{"formula": "wolframite-type GaTaO4", "case": "H interstitial", "xc": "HSE06", "remark": "further charges may be stable", "(+1/0) CTL above the VBM [eV]": 4.84, "(+1/0) CTL below the CBM [eV]": 0.34, "(0/−1) CTL above the VBM [eV]": 5.00, "(0/−1) CTL below the CBM [eV]": 0.18}
{"formula": "α-quartz SiO2", "sg": "P3_221", "case": "complex of B replacing Si and B replacing Si", "xc": "HSE06", "remark": "the host may rearrange around B_Si–B_Si(0)", "(0/−1) CTL above the VBM [eV]": 3.23, "(0/−1) CTL below the CBM [eV]": 4.55}